Computed values

Q: What does PBE+D3(BJ) give for hexagonal ZnSe (P6₂22)?
A: The conventional cell volume is 122.5 Å³ and the number of atoms in the cell is 6.

Task: estimate the r2SCAN result for rhombohedral Co₃ZrB₂ (R3̄m).
Answer: volume of the conventional unit cell (hexagonal axes) 542.2 Å³ and number of formula units Z 9

Task: estimate the r²SCAN+rVV10 result for triclinic Al₂Si₄O₁₂ (P1̄).
Answer: cell volume V (Z = 1) 215.1 Å³

Q: What does r²SCAN+rVV10 give for monoclinic Cs₂Se₂O₅ (Cm)?
A: The volume of the conventional unit cell is 374.8 Å³ and the number of atoms in the cell is 18.

Task: estimate the PBEsol result for tetragonal FeF₂ (P4₂/mnm).
Answer: unit-cell volume 70.92 Å³, number of atoms in the cell 6 and volume per atom 11.82 Å³

Task: estimate the r²SCAN+rVV10 result for tetragonal AlZn₂AgSe₄ (I4̄).
Answer: unit cell volume 373.6 Å³ and number of formula units Z 2

Q: What does r2SCAN give for monoclinic PuPtBa₂O₆ (C2/m)?
A: The volume of the conventional unit cell is 325.6 Å³, the number of formula units Z is 2 and the volume per atom is 16.28 Å³.

Task: estimate the r²SCAN+rVV10 result for orthorhombic Ga₂InRbF₈ (Pmmn).
Answer: conventional cell volume (Z = 2) 346.1 Å³